r2SCAN meta-GGA predicts that tetragonal InSc3Ag2 [P4/mmm, tetragonal] has a volume of 20.8 Å³ per atom.

r2SCAN meta-GGA gives monoclinic EuThGe2O7 [C2, monoclinic] a formation energy of -2.72 eV per atom.

r2SCAN meta-GGA gives a film of crystalline Mo3AlC4 on amorphous ZrO2, with 4.5 O/nm² at the interface (remark: a learned potential made the glass) a workfunction of the detached gate metal of 5.345 eV.

HSE06 with spin–orbit coupling gives hole transport in orthorhombic RbPaF6 [Cmme, orthorhombic] (remark: The holes are so heavy that they may hop rather than move in bands, which the calculation assumes) a Seebeck coefficient at 600 K and a carrier concentration of 1e+18 cm⁻³ of 818 uV/K, a Seebeck coefficient at 600 K and a carrier concentration of 1e+19 cm⁻³ of 620 uV/K, a Seebeck coefficient at 600 K and a carrier concentration of 1e+20 cm⁻³ of 421 uV/K and a Seebeck coefficient at 600 K and a carrier concentration of 1e+21 cm⁻³ of 221 uV/K.

r2SCAN meta-GGA gives orthorhombic La2GaSbO7 [Imma, orthorhombic] (T = 600 K) a wavenumber below which modes carry 50% of the heat in a polycrystal with 100 nm grains of 77 1/cm and a wavenumber below which modes carry 90% of the heat in a polycrystal with 100 nm grains of 310 1/cm.

r2SCAN+rVV10 gives Pa-3 PdSb2(100) on P4/nmm LaOBr(001) (remark: this method failed a lab check: work of separation) a separation work of 0.23 J/m².

r2SCAN meta-GGA gives tetragonal EuNi2As2 [I4/mmm, tetragonal] a vibrational Helmholtz free energy at 50 K of 26 meV atom⁻¹, a vibrational Helmholtz free energy at 100 K of 21 meV atom⁻¹, a vibrational Helmholtz free energy at 200 K of -1 meV atom⁻¹, a vibrational Helmholtz free energy at 298 K of -34 meV atom⁻¹, a vibrational Helmholtz free energy at 600 K of -180 meV atom⁻¹ and a vibrational Helmholtz free energy at 1000 K of -433 meV atom⁻¹.

r2SCAN meta-GGA gives monoclinic La2PtSi2 [C2/m, monoclinic] a volume of 23.3 Å³ per atom.

DFT (PBEsol) predicts that rhombohedral TiSiC2 [R3m, rhombohedral] (ε_biax = +2% in the (0001) plane) (remark: doubtful) has an average high-frequency dielectric constant of 13.98 and a mean long-wavelength refractive index of 3.739.

r2SCAN meta-GGA gives orthorhombic B5N3PAs [Imm2, orthorhombic] (4 GPa) a lowest q = 0 optical phonon frequency ν_opt (minus sign if imaginary) of 181.4 1/cm, a mean phonon thermal conductivity κ_ph at a temperature of 300 K of 88.86 W m-1 K-1 and a κ_l,avg (300 K, no isotope scattering) of 93.68 W m-1 K-1.

DFT (PBEsol) gives rhombohedral InAl2B2As5 [R3m, rhombohedral] ([11-20], [0001] shear strain component = +1.12%) a lowest q = 0 optical phonon frequency ν_opt (minus sign if imaginary) of 34.39 1/cm.

r2SCAN shifted to the HSE06 gap predicts that Na2TlSbF6 [R3] has an optical absorption edge at 1 μm⁻¹ (direct transitions only) of 5.48 eV, a calculated excess of the optical onset over the energy gap of 0.12 eV, an optical absorption edge at 10 μm⁻¹ (direct transitions only) of 5.85 eV, an absorption coefficient at 589 nm from direct transitions of 0.00 per μm and a theoretical maximum power conversion efficiency of a 0.5 μm thick solar cell from direct absorption of 0.0 %.

r2SCAN meta-GGA gives tetragonal ScCu2Ge2 [I4/mmm, tetragonal] an avg. Bader vol. (Sc) of 12.0 Å3, an avg. Bader vol. (Cu) of 13.6 Å3 and an avg. Bader vol. (Ge) of 19.5 Å3.

r2SCAN+rVV10 predicts that triclinic C9H4ClErN2O8 [P-1, triclinic] has a volume of 11.1 Å³ per atom.

r2SCAN with spin–orbit coupling predicts that n-type carriers in rhombohedral Ag3VSeS3 [R3m, rhombohedral] (remark: The undoped crystal's own electrons and holes change the coefficient by 10 μV/K or more up to 10¹⁸ per cm³ at 600 K and up to 10²⁰ at 900 K, and the second set's often at heavier doping and lower temperature too. Those values, of which some even have their sign reversed, hang on the gap, and on giving electrons and holes the same relaxation time. r2SCAN usually makes a gap too narrow. HSE06 gives these bands a gap of 1.67 eV; The electrons are so heavy that they may hop rather than move in bands, which the calculation assumes) has a Seebeck coefficient at 900 K and a carrier concentration of 1e+18 cm⁻³ of 422 uV/K, a Seebeck coefficient at 900 K and a carrier concentration of 1e+19 cm⁻³ of 156 uV/K, a Seebeck coefficient at 900 K and a carrier concentration of 1e+20 cm⁻³ of -437 uV/K and a Seebeck coefficient at 900 K and a carrier concentration of 1e+21 cm⁻³ of -268 uV/K.

r2SCAN+rVV10 predicts that Ru2Pt2PdMn2Ni [C2/m] (remark: doubtful) has a net magnetic moment μ of 0.83 μB/atom.

r2SCAN meta-GGA gives RbCrUO6(NO3) [P21/c] a shortest N–O distance of 1.21 Å, a shortest Cr–O distance of 1.58 Å, a shortest U–O distance of 1.78 Å and a shortest Rb–O distance of 2.87 Å.

DFT (PBEsol) predicts that HfNbN2 [P-6m2] (1 + 1 superlattice) has a volume of 10.9 Å³ per atom.

r2SCAN meta-GGA predicts that SnNb3Se6 [P6322] has an average interband ε₂ between 800 and 2500 nm of 2.1.

Experiment gives unstrained SiC (3C, F-43m) a smallest direct gap of 5.8 eV (X5v-X1c critical point transition, assigned with band calculation, reflectivity). DFT (PBEsol) gives SiC [P3m1] (+1% biaxial strain in the (11-20) plane) a calculated lowest direct bandgap of 2.694 eV.

BEEF-vdW predicts that hexagonal Fe6InGaB [P-6, hexagonal] (moments aligned ferromagnetically) has a net magnetic moment μ of 1.54 μB/atom.

r2SCAN+rVV10 gives monoclinic CsRbZrTe3 [C2/c, monoclinic] a shortest Zr–Te distance of 2.75 Å, a shortest Rb–Te distance of 3.45 Å and a shortest Cs–Te distance of 3.90 Å.

r2SCAN meta-GGA gives tetragonal SrAl2Ge2 [I4/mmm, tetragonal] a shortest Al–Ge distance of 2.58 Å and a shortest Sr–Ge distance of 3.39 Å.

PET-OMAD-S (machine-learned potential) predicts that monoclinic ZnPbSn2S2Se2 [P2/m, monoclinic] has a volume of 23.7 Å³ per atom.